r2SCAN+rVV10 shifted to the HSE06 gap predicts that C6H14CuN2O6 (P21, No. 4) has an onset of direct absorption at 1 per μm of 3.95 eV, a computed onset above band gap of 0.04 eV, an onset of direct absorption at 10 per μm of 5.07 eV, a direct absorption at 589 nm of 0.00 per μm and an efficiency of an ideal solar cell 0.5 μm thick by direct absorption of 0.0 %.